Calculations on triclinic NiCoO3 (P-1) with r²SCAN+U yield a total magnetic moment of 0.00 μB per formula unit.

With BEEF-vdW, we obtain for cubic Fe7InC2 (Fm-3m) (remark: another spin order may be lower) a total spin moment of 14.98 μB per formula unit.

Calculations on monoclinic Th3OsTe2 (C2/m) with hybrid DFT (HSE06) yield a magnetic moment of 0.00 μB per formula unit.

With HSE06+D3, we obtain for rhombohedral InGeTe3 (R-3) a net moment of 0.00 μB/formula unit.

Calculations on trigonal Co2NiAl3 (P3m1) with DFT (r2SCAN) (remark: another spin order may be lower) yield a net magnetic moment of 2.97 μB per formula unit.

Calculations on monoclinic In2SiO5 (C2/c) with DFT (r2SCAN) yield a magnetic moment of 0.00 μB/formula unit.

With r²SCAN+rVV10, we obtain for WO2F2 (Fmm2) a total spin moment of 0.00 μB per formula unit.

With r²SCAN+U, we obtain for fresnoite-type Rb2V3O8 (remark: the magnetic order is undecided) a magnetic moment of 1.00 μB/formula unit.

Calculations on tetragonal Sr2ZnN2 (I4/mmm) with r²SCAN+rVV10 yield a magnetic moment per formula unit of 0.00 μB.

Calculations on rhombohedral CaYbSe2 (R-3m) with hybrid DFT (HSE06) yield a net moment of 0.00 μB/formula unit.

With DFT (r2SCAN), we obtain for tetragonal Zr3TiO8 (I-42m) a magnetic moment of 0.00 μB/formula unit.

With DFT (LDA), we obtain for VMnZn6 (P4/mmm) (remark: another spin order may be lower) a net magnetic moment of 1.50 μB per formula unit.

Calculations on rhombohedral NaCaAlTeO6 (R3) with hybrid DFT (HSE06) yield a magnetic moment of 0.00 μB per formula unit.

Calculations on tetragonal CsRb2Mg2Cl7 (I4/mmm) with r²SCAN+rVV10 yield a magnetic moment of 0.00 μB/formula unit.

With DFT (r2SCAN), we obtain for Ba4MnGa2S6F4 (Cmce) a magnetic moment of 0.00 μB per formula unit.

Calculations on tetragonal KNaLaTaO5 (P4/nmm) with r²SCAN+rVV10 yield a total magnetic moment of 0.00 μB/formula unit.

With r²SCANh, we obtain for cubic HgCd3Te4 (P-43m) a total spin moment of 0.00 μB/formula unit.

With DFT (r2SCAN), we obtain for TiNiTl (P-62m) (remark: another spin order may be lower) a total spin moment per formula unit of 0.74 μB.

With r²SCAN0, we obtain for monoclinic MoO2 (P21/c) (remark: in its own antiferromagnetic order) a total magnetic moment of 0.00 μB per formula unit.

With DFT (LDA), we obtain for tetragonal MgCoGa (I4mm) a magnetic moment per formula unit of 0.39 μB.

With DFT (r2SCAN), we obtain for monoclinic FeRu2Ni2Cu (C2) (remark: not the ground state) a total magnetic moment of 6.15 μB per formula unit.

Calculations on orthorhombic TaNb2Os4Ir (Pmmm) with DFT (r2SCAN) yield a total magnetic moment of 0.00 μB per formula unit.

Calculations on Pt4NiAg (P4/mmm) with PBEsol+SOC yield a total moment μ_tot of 1.02 μB per formula unit.

With DFT (PBE), we obtain for rhombohedral FeCo2Ni (R3m) (remark: another spin order may be lower) a total spin moment of 6.29 μB per formula unit.

With DFT (r2SCAN), we obtain for triclinic Rb4CdCo3F12 (P1) (remark: another spin order may be lower) a net magnetisation per formula unit of 9.0 Bohr magnetons.

Calculations on orthorhombic Ag3Ga2P3 (Cmc21) with r²SCAN+rVV10 yield a net moment per formula unit of 0.00 μB.

With r²SCAN+rVV10, we obtain for trigonal NbTeCl (P31m) a total magnetic moment of 0.00 μB/formula unit.

Calculations on tetragonal RbGdTe4 (P4/nbm) with DFT (r2SCAN) yield a magnetic moment per formula unit of 0.00 μB.

With AM05, we obtain for SrRhF6 (R-3) a total magnetic moment of 1.02 μB per formula unit.

Calculations on tetragonal Sr2LaFe2O7 (I4/mmm) with r²SCAN+U yield a total spin moment per formula unit of 9.0 μB.

Calculations on monoclinic Ca4Hf4O11 (Pm) with DFT (r2SCAN) yield a total spin moment of 0.00 μB per formula unit.

Calculations on rhombohedral Hf3TiFe8 (R3m) with mTASK (remark: doubtful) yield a net moment of 14.52 μB/formula unit.